[DFT-r2SCAN] SrLa3Ni8 (R3m): bulk modulus = 103 GPa
[DFT-r2SCAN] La6ScIn5 (P2/m): bulk modulus = 44 GPa
[GFN1-xTB (tight binding)] In3P2As (C222): bulk modulus = 62 GPa
[SevenNet-0 (machine-learned potential)] Mg3HfZr2Ni3 (Amm2) (remark: doubtful: it relaxed to a cell whose proportions differ from the given one's by over 8%): bulk modulus = 98 GPa
[MACE-MPA-0 (machine-learned potential)] BaAuSiGe2 (I4mm): bulk modulus = 61 GPa
[DFT-r2SCAN] CuRuO4 (Pnc2): bulk modulus = 192 GPa
[DFT-r2SCAN] Li4Cu2O (P4/nmm): bulk modulus = 69 GPa
[DFT-r2SCAN] Hf2BeB3 (Pmm2): bulk modulus = 221 GPa
[DFT-r2SCAN] Zn2In2Ga3 (C2/m): bulk modulus = 54 GPa
[DFT-r2SCAN] La4Ga2Sn5 (P2/m): bulk modulus = 61 GPa
[DFT-r2SCAN] ZrIrZn (Pnma): bulk modulus = 164 GPa
[DFT-r2SCAN] Ti3Zn2Sn (Cmmm): bulk modulus = 110 GPa